DFT results

| formula | symmetry | theory | result |
|---|---|---|---|
| orthorhombic Nb4O5 | Cmmm, #65 | PBE | unit cell volume (Z = 2) 225.0 Å³; volume per atom 12.50 Å³ |
| orthorhombic InLi3O2 | Cmme, #67 | r²SCAN+D4 | unit cell volume 333.4 Å³; number of formula units Z 4; volume per atom 13.89 Å³ |
| orthorhombic TaVMn | Imma, #74 | r²SCAN | unit cell volume 166.5 Å³; number of formula units Z 4 |
| tetragonal Mn5FeSi2 | P4/mmm, #123 | r²SCAN | unit cell volume (8 atoms) 95.60 Å³ |
| tetragonal Li6SbAs | P4/mmm, #123 | r²SCAN | unit cell volume 126.2 Å³; number of atoms in the cell 8 |
| diopside (calcium magnesium disilicate) | - | r²SCAN | unit cell volume (40 atoms) 439.6 Å³; volume per atom 10.99 Å³ |
| trigonal thallium pyrovanadate (Tl4V2O7) | P-3m1, #164 | r²SCAN | unit cell volume (Z = 1) 237.8 Å³ |
| monoclinic Ba5Hg | C2/m, #12 | r²SCAN | unit cell volume 668.5 Å³; number of formula units Z 2 |